formula & space group & functional & result \\
\hline
Y₅Tc₂O₁₂ & C2/m & r²SCAN & energy above hull 0.0 meV/atom; cohesive energy 6.71 eV/atom; density 5.58 g/cm³ \\
BaPdPtSb₂ & I4/mmm & PBEsol with spin–orbit coupling & plasma energy 3.1 eV; root mean square Fermi speed 0.47 ×10⁶ m/s; states of both spins at Fermi level 0.39 per eV per atom; electron phonon coupling lambda 0.50; transport electron phonon coupling 0.48; phonon energy below which half of the transport coupling lies 9.2 meV \\
Sr₈Mn₃N₉ & P2₁/c & r²SCAN & electron mass (along b) 1.3 m_e \\
AgIn5 & P4/mmm & PBEsol & lowest optical phonon at the zone centre (negative if imaginary) 17.57 cm⁻¹ \\